With r²SCAN+rVV10, we obtain for C₁₂H₁₀N₂O₄S (space group #2) a field gradient Vzz (S) of 6.31 ×10²¹ V/m², a field gradient's asymmetry (S) of 0.09, a quadrupole coupling size (S) of 10.6 MHz and a highest NQR line (S) of 5.30 MHz.
Calculations on Tl₂BaThBr₈ (space group #47) with r²SCAN+rVV10 yield a field gradient Vzz (Tl) of 5.47 ×10²¹ V/m², a field gradient's asymmetry (Tl) of 0.06, a field gradient Vzz (Ba) of -5.57 ×10²¹ V/m², a field gradient's asymmetry (Ba) of 0.99, a quadrupole coupling size (Ba) of 31.8 MHz and a highest NQR line (Ba) of 18.3 MHz.
With r²SCAN, we obtain for ScPdAl (space group P-62m) a field gradient Vzz (Sc) of 1.43 ×10²¹ V/m², a field gradient's asymmetry (Sc) of 0.61, a quadrupole coupling size (Sc) of 7.63 MHz, a highest NQR line (Sc) of 1.57 MHz, a field gradient Vzz (Al) of 1.21 ×10²¹ V/m² and a field gradient's asymmetry (Al) of 0.37.
Calculations on Na₃Bi₂NpS₆ (space group #12) with r²SCAN yield a field gradient Vzz (Bi) of -2.18 ×10²¹ V/m², a field gradient's asymmetry (Bi) of 0.04, a quadrupole coupling size (Bi) of 22.3 MHz and a highest NQR line (Bi) of 3.71 MHz.
Calculations on Au₄InBi (space group #216) with r²SCAN yield a field gradient Vzz (In) of 0.00 ×10²¹ V/m² and a field gradient Vzz (Bi) of 0.00 ×10²¹ V/m².
With r²SCAN+U+rVV10, we obtain for LiTlMnBr₄ (space group #82) a field gradient Vzz (Li) of 0.031 ×10²¹ V/m², a field gradient's asymmetry (Li) of 0.00, a quadrupole coupling size (Li) of 0.030 MHz, a highest NQR line (Li) of 0.015 MHz, a field gradient Vzz (Tl) of 2.40 ×10²¹ V/m² and a field gradient's asymmetry (Tl) of 0.00.
With r²SCAN+rVV10, we obtain for Rb₂Hg₂Te₂S (space group #12) a field gradient Vzz (Rb) of 4.72 ×10²¹ V/m², a field gradient's asymmetry (Rb) of 0.29, a quadrupole coupling size (Rb) of 15.2 MHz, a highest NQR line (Rb) of 7.72 MHz, a field gradient Vzz (Te) of 23.8 ×10²¹ V/m² and a field gradient's asymmetry (Te) of 0.75.
With r²SCAN, we obtain for Au₄GaBi (space group #12) a field gradient Vzz (Ga) of -6.41 ×10²¹ V/m², a field gradient's asymmetry (Ga) of 0.01, a quadrupole coupling size (Ga) of 26.5 MHz, a highest NQR line (Ga) of 13.2 MHz, a field gradient Vzz (Bi) of -19.9 ×10²¹ V/m² and a field gradient's asymmetry (Bi) of 0.49.